We ran r2SCAN meta-GGA on tetragonal calcium rhodium gallium silicide CaRh₂GaSi in I4mm (at 10 GPa) and found that its lowest zone-centre optic mode frequency (negative when imaginary) is 167.8 1/cm.
We ran HSE06 with spin–orbit coupling on valence-band holes in triclinic calcium molybdenum nitride Ca₅Mo₂N₇ in P1̄ and found that its maximum S²σ/τ at 300 K is 5.5 ×10¹⁰ W/(m K² s), its maximum S²σ/τ at 600 K is 5.3 ×10¹⁰ W/(m K² s) and its maximum S²σ/τ at 900 K is 4.2 ×10¹⁰ W/(m K² s).
When Ag5Ge in Amm2 (on the lattice of Ag5Si) is calculated with rMS-RPBEl, the near-Fermi-level density of states (DOS, window half-width ≈ 0.2 eV) is 0.310 states/eV per atom.
When an In-on-Si substitution in glassy silicon-nitrogen-oxygen (40 at.% Si, 40 at.% N and 20 at.% O) (mean over sites) is calculated with HSE06 hybrid DFT (remark: this method failed its lab check in oxides; a learned potential made the glass), the (1−/0) thermodynamic transition level above the valence band edge is 0.78 eV and the (1−/0) thermodynamic transition level below the conduction band edge is 3.91 eV.
We ran r2SCAN meta-GGA on cubic Sc-Pd compound Sc₂Pd in Fd3̄m and found that its mass per unit volume is 5.41 g/cc, its energy relative to competing phases is -50 meV/atom, its cohesive energy per atom is 4.71 eV/atom and its DOS at EF is 0.73 per eV per atom.
When a Te-on-Mg substitution (12-fold site) in monoclinic magnesium heptaboride in C2/m (1 in 8) is calculated with rMS-RPBEl (remark: doubtful: it includes the strain energy of another functional's geometry), the substitutional energy is 7.57 eV.
When electrons in the conduction band of monoclinic barium bromate in C2/c is calculated with HSE06 with spin–orbit coupling, the S at carrier concentration 1e+18 cm⁻³ and T = 600 K is -716 μV/K, the S at carrier concentration 1e+19 cm⁻³ and T = 600 K is -518 μV/K, the S at carrier concentration 1e+20 cm⁻³ and T = 600 K is -319 μV/K and the S at carrier concentration 1e+21 cm⁻³ and T = 600 K is -124 μV/K.
When triclinic sodium palladium oxide Na₂Pd₃O₇ in P1̄ is calculated with r2SCAN meta-GGA, the energy offset between the first and second valence bands is 0.01 eV.
We ran r2SCAN meta-GGA on tetragonal tantalum gallium antimonide Ta₂GaSb₃ in P4̄m2 and found that its Ta 5d projected DOS at the Fermi level (states/eV per Ta atom) is 0.61, its Ga 4s projected DOS at the Fermi level (states/eV per Ga atom) is 0.021, its Ga 4p projected DOS at the Fermi level (states/eV per Ga atom) is 0.088, its Sb 5s projected DOS at the Fermi level (states/eV per Sb atom) is 0.012 and its Sb 5p projected DOS at the Fermi level (states/eV per Sb atom) is 0.11.
When the TiO₂(110) (P4₂/mnm)/tetragonal BaAl₂Te₄(100) interface is calculated with r²SCAN+rVV10 with HSE06 band edges, the valence band step from BaAl₂Te₄ to TiO₂ is -2.59 eV and the conduction band step from BaAl₂Te₄ to TiO₂ is -1.23 eV.
When a N-on-Te substitution in monoclinic lanthanum gallium telluride LaGaTe₂ in P2₁/m (site 2e at 0.7 0.25 0.42) is calculated with HSE06 hybrid DFT, the (1−/0) thermodynamic transition level above the valence band edge is 0.00 eV and the (1−/0) thermodynamic transition level below the conduction band edge is 1.52 eV.
When ZrTaSi in I4/mmm is calculated with r2SCAN meta-GGA, the Ta–Ta nearest-neighbor distance is 2.72 Å, the nearest-neighbour Ta–Si distance is 2.74 Å and the nearest-neighbour Zr–Si distance is 2.80 Å.
When hexagonal calcium yttrium sulfide CaYS₂ in P6₃/mmc is calculated with PET-OMAD-S (machine-learned potential), the bulk modulus is 75 GPa.
We ran r2SCAN meta-GGA on tetragonal Nb-Cu compound Nb₂Cu in P4/nmm and found that its number of electrons in occupied 4d states per Nb atom is 4.3, its Nb 4d-band center vs. EF (occupied states) is -1.95 eV, its number of electrons in occupied 3d states per Cu atom is 9.6 and its Cu 3d-band center vs. EF (occupied states) is -3.53 eV.
We ran r²SCAN with HSE06 band edges on a Si-on-As substitution in tetragonal AgZnAsO₄ in I4̄ (in equilibrium with the phases into which the crystal would decompose) (remark: further charges may be stable) and found that its ΔHf (EF = E_VBM + Eg/2) is 1.61 eV.
When orthorhombic diiridium trisulfide in Pbcn (at 300 K) is calculated with r2SCAN meta-GGA, the frequency ω at which the normalized cumulative κL of 100 nm grains reaches 50% is 95 1/cm and the frequency ω at which the normalized cumulative κL of 100 nm grains reaches 90% is 151 1/cm.